Calculated properties

* AcTlK₂O₄ [P2/m, No. 10]: DFT-r2SCAN Tl–O nearest-neighbor distance 2.36 Å, Ac–O nearest-neighbor distance 2.50 Å, K–O nearest-neighbor distance 2.72 Å
* C₂₂H₁₂Se₄ [P1̄, No. 2], cell parameters taken from C₂₂H₁₂S₄: r²SCAN+D3(BJ) harmonic mean of the directional hole effective masses 1.896 m0
* ZnMg₃Te₄ [P4̄3m, No. 215], Teᵢ: DFT-HSE06 ε(1+/2+) − E_v 0.10 eV, E_c − ε(1+/2+) 2.72 eV, ε(0/1+) − E_v 0.30 eV, E_c − ε(0/1+) 2.52 eV, ε(2-/0) − E_v 2.28 eV, E_c − ε(2-/0) 0.54 eV
* SnIn₁₀S₁₄ [Pm, No. 6]: r²SCAN shifted to the HSE06 gap calculated absorption onset relative to the band gap 0.21 eV, absorption threshold for vertical transitions at α = 10 μm⁻¹ 2.80 eV, direct optical absorption coefficient α at λ = 589 nm 2.6 per μm, ideal solar conversion efficiency of a 0.5 micron thick PV cell without phonon-assisted absorption 20.3 %
* AgAlSeTe [I212121]: DFT-PBEsol lowest q = 0 optical phonon frequency ν_opt (minus sign if imaginary) 24.39 cm-1
* Sn₆Co₄Sc [I4̄2m, No. 121]: r²SCAN with spin–orbit coupling net spin magnetization 0.08 T
* AcP [P6₃/mmc, No. 194]: r²SCAN+rVV10 atomic volume 37.4 Å^3/atom
* Nb₄SnBa₆O₁₈ [R3̄m, No. 166]: DFT-r2SCAN bulk elastic modulus 127 GPa
* VCu₃SeS₃(022̄1) surface [R3m, No. 160], V-terminated, with 2 S beneath, from the bulk band edges: DFT-HSE06 surface electron affinity (EA) 2.56 eV
* Eu2O2Se [P-3m1], -1% uniaxial strain along [11-20]: DFT-PBEsol (remark: without LO-TO splitting) top zone-centre optical mode 395 cm-1
* AlAg₃Y₄ [Pmm2, No. 25]: DFT-r2SCAN yttrium 4d density of states at the Fermi energy per eV per yttrium atom 1.15, silver 4d density of states at the Fermi energy per eV per silver atom 0.050, aluminum 3p density of states at the Fermi energy per eV per aluminum atom 0.67
* tungstenite (WS₂) [P6₃/mmc, No. 194], V_W–V_W: DFT-r2SCAN pair binding energy (V_W⁰ + V_W⁰ → (V_W–V_W)⁰, positive means attraction) 2.09 eV
* CuNa₃O₃ [P4₂/mnm, No. 136]: DFT-r2SCAN calculated energy band gap 1.53 eV
* GaAlO2 [R-3m]: DFT-r2SCAN bulk elastic modulus 177 GPa
* alpha-Mo₂ZrO₈: r²SCAN+D4 crystal density 3.93 g cm⁻³, ΔE vs. competing phases 12 meV per atom [experiment: Mo2ZrO8 (phase not stated): density 3.9 g/cm³]
* C₆H₄CdN₆O₈Pb₂ [C2/c, No. 15]: r²SCAN+rVV10 C 2p orbital occupancy per atom 1.8, occupied C 2p band center relative to the valence band maximum -6.87 eV, O 2p orbital occupancy per atom 4.8, occupied O 2p band center relative to the valence band maximum -3.18 eV, N 2p orbital occupancy per atom 3.9, occupied N 2p band center relative to the valence band maximum -4.84 eV
* LaAsO₃ [P2₁/c, No. 14], 300 K: DFT-r2SCAN lattice heat conductivity 3.7 W m-1 K-1, lattice thermal conductivity without isotope scattering 3.7 W m-1 K-1, κ_ph with boundary scattering for 100 nm grains 2.6 W m-1 K-1, lattice component of thermal diffusivity 1.7 mm²/s, isochoric volumetric heat capacity 2.20 MJ/(m³ K), anharmonic phonon line width in % of frequency (heat-capacity-weighted average) 2.0
* half-Heusler NbIrGe [F-43m]: DFT-HSE06 lowest q = 0 optical phonon frequency ν_opt (minus sign if imaginary) 206.9 cm-1
* Ra₂SeS [R3̄m, No. 166]: r²SCAN+rVV10 absolute value of eQV_zz/h at the sulfur nucleus 0.465 MHz, highest nuclear quadrupole resonance frequency of sulfur 0.233 MHz
* SrMg₃P₄O₁₄ [P2₁/c, No. 14], 300 K: DFT-r2SCAN phonon frequency below which 50% of the heat is carried 67 cm-1, phonon frequency below which 90% of the heat is carried 201 cm-1
* AmLiF₄ [I4₁/a, No. 88]: DFT-r2SCAN heat of formation -3.73 eV atom⁻¹
* Mg₂PSb₃ [Cmc2₁, No. 36]: DFT-r2SCAN bulk elastic modulus 40 GPa
* Sn₃PdY₂ [Cm, No. 8]: DFT-r2SCAN electronic DOS at the Fermi energy 0.59 per eV per atom
* ScHgCsI₆ [C2, No. 5]: r²SCAN+rVV10 average Cs Bader charge 0.84 e, average Hg Bader charge 0.49 e, average Sc Bader charge 1.81 e, average I Bader charge -0.52 e